r2SCAN gives BaLaIn intermetallic in No. 129 a magnetic moment per atom of 0.06 μB/atom.
r2SCAN gives Sn2PbSi5 (tin lead silicide) in No. 111 (-2.25% uniaxial deformation along [001], cell otherwise fixed) a lowest optical-branch frequency at the BZ center (negative for an imaginary mode) of 57.36 cm^-1.
r2SCAN predicts that a zirconium dopant on a niobium site in glassy O71.43Nb28.57 (site-averaged, E_F at the VBM, referenced to ω-Zr and bcc Nb) (remark: the same calculation in HSE06 failed its lab check; a learned potential made the glass) has a formation energy E^f[X^q] at q = 0 of 0.25 eV, a formation energy E^f[X^q] at q = -1 of 0.71 eV and a formation energy E^f[X^q] at q = -2 of 3.86 eV.
HSE06 predicts that an oxygen antisite on the fluorine site in BaZn(BO3)F in No. 174 (remark: further charges may be stable) has a (+/-) thermodynamic transition level above the valence band edge of 1.49 eV and a (+/-) thermodynamic transition level below the conduction band edge of 3.98 eV.
r2SCAN predicts that Au4InSb (gold indium antimonide) in No. 8 has a bulk elastic modulus of 87 GPa.
r2SCAN predicts that TaVB2 (tantalum vanadium boride) in No. 38 has a rigidity modulus of 230 GPa, a modulus of elasticity of 547 GPa, a negative ratio of transverse to axial strain of 0.19, a ρ of 10.4 g cm⁻³, a bulk modulus B of 290 GPa and a universal anisotropy of 0.09.
r2SCAN+rVV10 gives MoTeS4 in No. 10 ((100)-plane biaxial strain: +3%, cell clamped out of plane) a magnetic moment per atom of 0.33 μB/atom.
SevenNet-0 (machine-learned potential) gives Mg2Zn3Se4Te in No. 44 a lowest optical-branch frequency at the BZ center (negative for an imaginary mode) of 36.42 cm^-1.
HSE06 gives C16H16N4OS in No. 2 a calculated E_gap of 3.18 eV.
r2SCAN predicts that Sc3NiPt2In3 intermetallic in No. 189 has a superconducting energy gap of 0.22 meV, a relative spread of the superconducting gap of 60 %, a London penetration depth λ_L of 62 nm, a superconducting coherence length of 240 nm, a renormalized Sommerfeld coefficient γ_0(1 + λ_ep) of 26 mJ/(K² mol of formula units) and a spin-summed density of states at the Fermi energy of 0.78 per eV per atom.
r2SCAN gives Y2RhIn intermetallic in No. 123 an ω_p of 4.24 eV, a square root of the mean-square Fermi velocity of 5.43 ×10⁵ m/s, a ρ_0λ product of 16.1 ×10⁻¹⁶ Ω m², an ω_p,min of 2.75 eV, a highest plasma frequency ω_p in any direction of 4.81 eV and a ρλ product along the best axis of 12.7 ×10⁻¹⁶ Ω m².
r2SCAN+rVV10 gives a hexagonal VB2 (10-11)/cubic PbTe (111) stack (remark: this method failed a lab check: work of separation) a work of separation W_sep of 0.65 J m⁻².
r2SCAN gives Hg2GeSiP4 in No. 82 (T/K = 300) a third-order anharmonic force in classically sampled thermal configurations as a percent of the harmonic force of 18, a four-phonon share of heat-carrying phonon scattering in per cent of 27 and a coherence contribution to lattice thermal conductivity in percent of 2.
r2SCAN+U gives LiNpSn2Br8 (lithium neptunium tin bromide) in No. 10 an occupation n_4p per Br atom of 5.4 and an occupied Br 4p band center relative to the valence band maximum of -2.57 eV.
r2SCAN+rVV10 predicts that Ag2CdSiTe2Se2 in C2 has a bulk modulus B of 44.5 GPa.
LDA gives Cs2NaVI6 (cesium sodium vanadium iodide) in No. 164 an electronic DOS in a window of about ±0.2 eV centered on the Fermi energy of 0.734 states/eV per atom, a spin polarisation near the Fermi level of 100 % and a maximum local spin moment of 1.875 Bohr magnetons.
r2SCAN gives VW5Al2 intermetallic in No. 115 a minimum vanadium–tungsten bond distance d_min of 2.44 Å, a closest W–W contact distance of 2.48 Å and a minimum tungsten–aluminum bond distance d_min of 2.72 Å.
vdW-DF3-opt2 predicts that a (11-20) slab of BaTiF6 (barium titanium fluoride) in No. 166 (film thickness 11.1 Å) has a surface ionization potential (IP) of 9.21 eV.
r2SCAN gives Ag2In6Sn in C2/m an unscreened free-electron (Drude) plasma energy of 6.17 eV, a minimum principal-axis bare plasma energy ħω_p,min of 5.90 eV, a lowest plasmon energy of 10.94 eV, a quasi-static Q_LSPR (−ε_1/ε_2) at 633 nm of 1.3, a solar energy absorption of an opaque layer of 19 % and a visible light transmittance of a 10 nm film of 19 %.
r2SCAN gives Y3Rh2IrZn3 intermetallic in No. 189 a formation enthalpy of -0.72 eV per atom.
r2SCAN predicts that a (10-10) slab of CdSn3Se4 (cadmium tin selenide) in No. 166 (film thickness 4.8 Å) has a surface electron affinity of 3.98 eV.
HSE06 with spin–orbit coupling gives LiYCu2P2 (lithium yttrium copper phosphide) in No. 164 an intrinsic S_aa(300 K) of 1 μV/K, an intrinsic S_aa(600 K) of 2 μV/K, an intrinsic S_aa(900 K) of 6 μV/K, an undoped thermopower at room temperature with ∇T along c of -36 μV/K, an undoped thermopower at 600 K with ∇T along c of -62 μV/K and an undoped thermopower at 900 K with ∇T along c of -73 μV/K.
r2SCAN+rVV10 gives a tetragonal TaAs (001)/tetragonal SnO2 (100) stack a shortest nearest-neighbour distance across the interface of 1.89 Å.
r2SCAN predicts that YCrSe3 (yttrium chromium selenide) in No. 62 has an electron effective mass m_n* (density of states) of 1.7 m_0, an effective conduction band density of states (300 K) of 5.3e+19 cm⁻³, a ΔE to next CB (same spin) of 0.22 eV, a hole effective mass of 0.50 m_0, a valence-band density-of-states effective mass of 0.63 m_0 and an effective density of states in the valence band at room temperature of 1.3e+19 cm⁻³.